DFT results

β-vanadyl phosphate (Pnma) by HSE -> unit cell volume 352.0 Å³, number of formula units Z 4
Ag4Ge2Te5S (Cm) by vdW-DF2 -> unit cell volume (24 atoms) 811.7 Å³
Zr5N2 (C2/c) by r2SCAN+rVV10 -> unit cell volume (Z = 4) 481.9 Å³
body-centered cubic lead by GGA-PBE -> unit cell volume 63.78 Å³, number of atoms in the cell 2
MoO3 (Pm-3m) by PET-OMat-S (machine-learned potential) -> unit cell volume (4 atoms) 55.52 Å³
CaSiN2 (Pbca) by HSE -> unit cell volume (Z = 16) 771.8 Å³, volume per atom 12.06 Å³
InTlAl3Sb5 (Imm2) by PET-OMat-S (machine-learned potential) -> unit cell volume (20 atoms) 660.8 Å³
Ho4Ni3Zn (Pmm2) by r²SCAN -> unit cell volume (Z = 1) 160.2 Å³
CsBa2La4Al3Ti2Ta2O22 (P4/mmm) by r²SCAN -> unit cell volume (Z = 1) 469.1 Å³, volume per atom 13.03 Å³
SrPd2GaAl (I-4m2) by GGA-PBEsol -> unit cell volume 197.3 Å³, number of formula units Z 2
Cu5In (P-62m) by r²SCAN -> unit cell volume 78.15 Å³, number of atoms in the cell 6
Sr2NiSi3 (Pmm2) by r²SCAN -> unit cell volume 133.0 Å³, number of formula units Z 1, volume per atom 22.16 Å³
C6H5N3 (P2_1/c) by r²SCAN -> unit cell volume (Z = 4) 633.9 Å³, volume per atom 11.32 Å³
CaPtIn5 (P4/mmm) by optPBE-vdW -> unit cell volume (Z = 1) 174.6 Å³
Y2Pd2In (P4/mbm) by PET-OMat-S (machine-learned potential) -> unit cell volume (10 atoms) 223.6 Å³
K2LiIrH6 (P-3m1) by r²SCAN -> unit cell volume (10 atoms) 139.5 Å³
molybdenum sulfide selenide (P-6m2) by r2SCAN+rVV10 -> unit cell volume 115.9 Å³, number of atoms in the cell 6
Cu6SnWSe4S4 (Imm2) by vdW-DF3-opt1 -> unit cell volume 662.6 Å³, number of formula units Z 2
Bi2ThO5 (R-3m) by r2SCAN+rVV10 -> unit cell volume (hexagonal axes) 358.8 Å³, number of formula units Z 3
BiSbAsPO8 (Pm) by SevenNet-l3i5 (machine-learned potential) -> unit cell volume 179.2 Å³, number of atoms in the cell 12
Nb2Cr (I4/mcm) by OFR2 -> unit cell volume 193.2 Å³, number of formula units Z 4
Li3Hg (I4/mmm) by r²SCAN -> unit cell volume (16 atoms) 277.0 Å³, volume per atom 17.31 Å³
BiSbSeTe2 (R3m) by LDA -> unit cell volume (hexagonal axes) 449.3 Å³, number of atoms in the cell 15
half-Heusler yttrium platinum antimonide by r²SCAN -> unit cell volume 285.5 Å³, number of formula units Z 4
Ba2SrPb2Sn4 (P-3m1) by r2SCAN+rVV10 -> unit cell volume (9 atoms) 314.6 Å³
MgHg5Se4Te2 (P3m1) by LDA -> unit cell volume 354.9 Å³, number of atoms in the cell 12
CdAl2Te4 (I-42m) by r2SCAN+rVV10 -> unit cell volume 448.1 Å³, number of formula units Z 2
Au2NiIn (I4/mmm) by MS1 -> unit cell volume 128.4 Å³, number of atoms in the cell 8
InAuI2 (C2/m) by TPSS -> unit cell volume 328.6 Å³, number of formula units Z 2, volume per atom 41.07 Å³
LiCoO2 (Pmmn) by HSE -> unit cell volume (Z = 2) 63.54 Å³
Si2GeN4 (P2_1/m) by GGA-PBEsol -> unit cell volume (14 atoms) 155.1 Å³
Sr2Ca6Mn7FeO24 (Amm2) by r2SCAN+U -> unit cell volume (80 atoms) 847.2 Å³